With r2SCAN+SOC, we obtain for BeZn2CdTe4 in P-42m an atomic volume of 28.6 Å³/atom.

Calculations on tetragonal Mg-Ti-Pt compound Mg3TiPt12 in P4/mmm, #123 with r2SCAN meta-GGA yield a ħω_p (intraband, unscreened) of 4.70 eV, a lowest principal unscreened plasma frequency of 3.94 eV, a lowest plasmon energy ħω_pl of 21.01 eV, a plasmonic quality factor −ε1/ε2 at 633 nm of 0.23, a percentage of solar radiation absorbed by an opaque slab of 34 % and a visible light transmittance of a 10 nm film of 13 %.

With r2SCAN0, we obtain for cubic UO (uranium oxide) in Fm-3m, #225 a formation enthalpy of -2.92 eV atom⁻¹.

Calculations on Tb3CuAl3Ge2 in P-62m with r2SCAN meta-GGA yield a shortest Cu–Al bond length of 2.64 Å, a shortest Al–Ge bond length of 2.76 Å and a shortest Tb–Cu bond length of 2.81 Å.

With HSE06 hybrid DFT, we obtain for W on Ta's site in LaTa3O9 in C2/m (site 4i at 0.25 0 0.73) (remark: further charges may be stable) a charge-state transition level (+1/0) referenced to the VBM of 3.31 eV and a charge-state transition level (+1/0) under the CBM of 0.48 eV.

Calculations on tetragonal Ir-In-Al compound Ir6InAl in P4/mmm, #123 with HSE06 hybrid DFT yield an atomic volume of 14.6 Å³/atom.

With rSCAN, we obtain for AuB in P4/nmm (on the lattice of IrB) a density of states within about 0.2 eV of the Fermi energy of 0.307 states/eV per atom.

With r2SCAN meta-GGA, we obtain for orthorhombic La3TiN4 (lanthanum titanium nitride) in Pmn2_1, #31 a calculated band gap of 0.00 eV.

With r2SCAN shifted to the HSE06 gap, we obtain for monoclinic BaCeTcN4 (barium cerium technetium nitride) in P2_1/m, #11 a refractive index in the long-wavelength limit of 2.47, a high-frequency dielectric constant of 6.12, a refractive index at 589 nm of 2.74, a long-wavelength birefringence of 0.163, a 589 nm birefringence of 0.585 and a threshold energy for direct absorption of 1 per micrometer of 1.94 eV.

Calculations on tetragonal Ca-Pt-Ag-Ga compound Ca2Pt3AgGa4 in P-4m2, #115 with r2SCAN meta-GGA yield a Bader volume averaged over Ca sites of 13.9 Å³, a Bader volume averaged over Pt sites of 27.1 Å³, a Bader volume averaged over Ag sites of 20.3 Å³ and a Bader volume averaged over Ga sites of 15.5 Å³.

With r2SCAN+SOC, we obtain for trigonal Hf3VAl2C2 (hafnium vanadium aluminum carbide) in P3m1, #156 (remark: doubtful: the average over energy may be far from the value at the Fermi level itself, and can even change the other way) a density of states within about 0.2 eV of the Fermi energy of 0.419 states/eV per atom.

Calculations on rhombohedral Mg7Ti9N16 (magnesium titanium nitride) in R-3m, #166 with r2SCAN+DMFT at 600 K with no U on the anions yield a conductivity spectral weight from 0 to 0.5 eV in DMFT, normalised to its band-theory value of 90 %, a visible light transmittance of a 10 nm metal film (DMFT) of 66 %, a DMFT solar absorptance of a flat surface of 70 %, an absorption coefficient at a wavelength of 5000 nm from dynamical mean-field theory of 25.1 per μm, a reflectivity at 5000 nm (DMFT) of 87 % and a calculated paramagnetic-state gap in the dynamical mean-field theory calculation of optical properties of 0.0 eV.

Calculations on In2GaAl2N5 in I-4m2 with DFT (PBEsol) yield a stiffness matrix element C13 of 139.1 GPa, a stiffness matrix element C33 of 228.6 GPa, a stiffness matrix element C44 of 109.5 GPa, a ν_VRH of 0.294, an estimated Vickers hardness (empirical correlation) of 12.23 GPa and a polycrystalline P-wave velocity of 7.024 km/s.

Calculations on Ag2SiSe2S in Cmc21 with vdW-DF2 yield an effective mass of electrons of 0.12 m_0.

With HSE06 + spin-orbit coupling, we obtain for free holes in triclinic O7P2Sn in P-1, #2 (remark: The holes are so heavy that they may hop rather than move in bands, which the calculation assumes) a highest power factor normalised by the relaxation time at 300 K of 7.5 ×10¹⁰ W/(m K² s), a highest power factor normalised by the relaxation time at 600 K of 9.9 ×10¹⁰ W/(m K² s) and a highest power factor normalised by the relaxation time at 900 K of 9.9 ×10¹⁰ W/(m K² s).

Calculations on substitutional O on the N site in monoclinic Ca3Ga2N4 (calcium gallium nitride) in C2/c, #15 (crystallographic site 8f, atomic coordinates (0.16, 0.08, 0.57)) with r2SCAN with HSE06 band edges yield a number of unpaired electrons in the +1 charge state of 0.00 and a number of unpaired electrons in the 0 charge state of 1.

Calculations on monoclinic BaHgF4 (barium mercury fluoride) in C2/c, #15 with r2SCAN meta-GGA yield a mean Bader effective charge QB of Ba of 1.73 e, a mean Bader effective charge QB of Hg of 1.32 e and a mean Bader effective charge QB of F of -0.76 e.

Calculations on orthorhombic ErCuS2 (erbium copper sulfide) in Pnma, #62 with r2SCAN meta-GGA yield a mean Bader effective charge QB of Er of 1.96 e, a mean Bader effective charge QB of Cu of 0.49 e and a mean Bader effective charge QB of S of -1.22 e.

Calculations on the cubic Pt(110)/hexagonal MoN(10-11) interface, coincidence cell 3 with r2SCAN+rVV10 yield an ideal work of separation of 3.90 J/m2, a shortest interatomic distance across the interface of 1.99 Å and a contact potential difference Φ(film) − Φ(substrate) of 1.57 eV.

Calculations on triclinic C10H8N14O10 in P-1, #2 with r2SCAN+rVV10 yield a m* of holes at 17° from the normal to (001) of 1.2 m_0, an effective mass of holes in a direction inclined at 13° to [1−10] of 3.3 m_0 and an effective mass of holes in a direction inclined at 12° to [110] of 5.9 m_0.

Calculations on tetragonal Fr2MnBr5 (francium manganese bromide) in I4mm, #107 with r2SCAN+U+rVV10 yield a Curie point temperature of 64 K, a magnetic ordering temperature in the mean-field approximation of 83 K, a Curie-Weiss temperature θCW of 83 K, a magnon bandwidth of 21 meV, a spin-wave stiffness coefficient of 98 meV Å² and an Aex of 0.50 pJ/m.

With HSE06 + spin-orbit coupling, we obtain for electrons in BaLu2O4 in Pnma a highest power factor normalised by the relaxation time at 300 K of 3.9 ×10¹⁰ W/(m K² s), a highest power factor normalised by the relaxation time at 600 K of 11 ×10¹⁰ W/(m K² s) and a highest power factor normalised by the relaxation time at 900 K of 20 ×10¹⁰ W/(m K² s).

Calculations on a (100) surface slab of Nb-W-Mo compound Nb3W4Mo4 (roughly 14 angstroms thick, using the ordered phase's crystallographic axes, outermost tungsten atoms replaced by cobalt) with r2SCAN meta-GGA (remark: doubtful) yield a WF of 4.49 eV.

Calculations on LaAu11Ga in C2/m with r2SCAN meta-GGA yield a calculated band gap including spin-orbit coupling of 0.00 eV.